{"formula": "Cs2ErInBr6", "sg": "C2/c", "xc": "r2SCAN+rVV10", "average volume per atom [Å³/atom]": 37}
{"formula": "tetragonal double perovskite Sr2GaSbO6", "case": "gallium antisite on the antimony site", "xc": "r2SCAN with HSE06 band edges", "full width at half maximum of the emission band at 300 K for electron capture at charge -1 [eV]": 0.61}
{"formula": "trigonal Co2AlSi2(11-20)/hexagonal InGaO3(10-12), lattice match 3", "xc": "r2SCAN+rVV10 with HSE06 band edges", "remark": "this method failed a lab check: a barrier's change between two metals on one substrate", "Schottky barrier Φn [eV]": -0.229, "Schottky barrier Φp [eV]": 3.53}
{"formula": "Heusler ScPd2Ga", "case": "neutral palladium vacancy, under palladium-rich conditions", "xc": "r²SCAN", "unrelaxed E_form [eV]": 1.44, "total magnetic moment change ΔM [Bohr magnetons]": 0.0}
{"formula": "Eu5SiO4Cl6", "sg": "C2/c", "xc": "r²SCAN", "oxygen 2p occupation number per atom": 5.0, "band center ε_2p − E_VBM of occupied O states [eV]": -5.88, "chlorine 3p occupation number per atom": 5.4, "band center ε_3p − E_VBM of occupied Cl states [eV]": -5.88}
{"formula": "(10-10)-oriented YTaN2 surface", "sg": "R-3m", "case": "3.7 Å thick", "xc": "BLYP", "E_vac − EF [eV]": 2.3}
{"formula": "C32H34", "sg": "P-1", "xc": "r2SCAN+rVV10", "mean Bader atomic volume of carbon [Å³]": 9.6, "mean Bader atomic volume of hydrogen [Å³]": 6.6}
{"formula": "CdPt(PO4)2", "sg": "C2/m", "xc": "r²SCAN", "mean Bader atomic volume of cadmium [Å³]": 14.7, "mean Bader atomic volume of platinum [Å³]": 12.0, "mean Bader atomic volume of phosphorus [Å³]": 2.9, "mean Bader atomic volume of oxygen [Å³]": 13.7}
{"formula": "TeSeO6", "sg": "R-3", "case": "+1.2% uniaxial strain along [0001]", "xc": "r²SCAN", "softest optical mode frequency at q = 0 (negative if unstable) [cm⁻¹]": 229.8, "ε∞ (isotropic average)": 5.432, "static refractive index n(0) averaged over directions": 2.331}
{"formula": "hexagonal VP(10-10) on a hexagonal Ru(10-10) substrate, lattice match 2", "xc": "r2SCAN+rVV10", "W_sep [J m-2]": 4.33, "shortest film–substrate distance [Å]": 2.21, "work function difference (VP minus Ru) [eV]": -0.0187}
{"formula": "Pd4Cu2Al", "sg": "P1", "xc": "r²SCAN", "DOS(EF) [per eV per atom]": 0.32}
{"formula": "SrGa4", "sg": "I4/mmm", "case": "(112) surface, ending in Ga over SrGa2", "xc": "r²SCAN", "E_vac − EF [eV]": 3.8}